DFT-HSE06 gives the neutral carbon interstitial in In3La9N2 [P-3m1] (28-atom supercell, referenced to the pure elements) (remark: doubtful: it includes the strain energy of another functional's geometry) a defect formation energy of -1.2 eV.
DFT-r2SCAN predicts that a neutral vacancy on the oxygen sublattice in V2Sr3O8 [R-3m] (oxygen-rich environment) has a defect formation energy of 5.4 eV.